Crystal; Space group; Method; Maximum acousto-optical figure of merit n⁶p²/(ρv³) for longitudinal sound waves [10⁻¹⁵ s³/kg]; Largest Brillouin scattering figure of merit n⁷p²/ρv [10⁻⁹ m² s/kg]; Pressure dependence of the mean index of refraction d⟨n⟩/dP [10⁻³ per GPa]; max. stress optical coefficient (SOC) [per TPa]
ordered BeGe0.5Si0.5N2; I-4; r²SCAN+rVV10; 0.56; 12.7; -1.19; 2.50
orthorhombic BiTaO4; -; r²SCAN+rVV10; 10.09; 444.6; 6.28; 10.7